First-principles data

[PET-OMat-S (machine-learned potential)] CoAgAl₂ (space group Fm3̄m, #225): cell volume V (Z = 4) = 223.4 Å³, volume per atom = 13.96 Å³
[r²SCAN] VTaC₂ (space group R3̄m, #166): cell volume V (hexagonal axes, 12 atoms) = 121.3 Å³
[r²SCAN] Sc3MgO (space group Pm-3m): cell volume V (Z = 1) = 89.85 Å³
[BEEF-vdW] LiPd2Sn (space group Fm-3m): cell volume V (16 atoms) = 261.6 Å³
[SOGGA11] TiSi2C3 (space group P63mc): cell volume V (12 atoms) = 134.4 Å³
[r²SCAN] HfCr₄Al (space group F4̄3m, #216): cell volume V (24 atoms) = 366.7 Å³
[PBEsol] ordered Ga₀.₅Al₀.₅N (space group P3m1, #156): cell volume V = 43.68 Å³, number of atoms in the cell = 4, volume per atom = 10.92 Å³
[PET-OMat-S (machine-learned potential)] PbSi₅Ge₆ (space group P3m1, #156): cell volume V = 281.8 Å³, number of formula units Z = 1